* Ca3WO6 (tricalcium tungstate) (R3, #146), gap: HSE06: the Bethe-Salpeter equation (on r2SCAN's bands) E_b^BSE (lowest singlet exciton) 1.677 eV, first bright exciton energy above S_1 605 meV, first bright exciton's total oscillator strength 0.42 per nm³, oscillator strength of the first bright exciton along its strongest polarization direction 1.3 per nm³, ΔE_ST 307.4 meV
* ScLiK2H6 (Fm-3m, #225): the Bethe-Salpeter equation (on r2SCAN's bands) E_b^BSE (lowest singlet exciton) 1.763 eV, first bright exciton energy above S_1 139 meV, energy of the first non-dark singlet exciton relative to the lowest singlet 139 meV, first bright exciton's total oscillator strength 3.63 per nm³, oscillator strength of the first bright exciton along its strongest polarization direction 3.6 per nm³, ΔE_ST 267.0 meV
* SnClF3 (I4mm): the Bethe-Salpeter equation (on r2SCAN's bands) E_b^BSE (lowest singlet exciton) 1.816 eV, first bright exciton energy above S_1 0.000 meV, first bright exciton's total oscillator strength 0.23 per nm³, oscillator strength of the first bright exciton along its strongest polarization direction 0.3 per nm³, ΔE_ST 415.6 meV
* VSnCsO4 (P3m1, #156), gap: G0W0: the Bethe-Salpeter equation (on r2SCAN's bands) E_b^BSE (lowest singlet exciton) 1.242 eV, first bright exciton energy above S_1 70 meV, energy of the first non-dark singlet exciton relative to the lowest singlet 22 meV, first bright exciton's total oscillator strength 2.34 per nm³, oscillator strength of the first bright exciton along its strongest polarization direction 3.5 per nm³, ΔE_ST 410.7 meV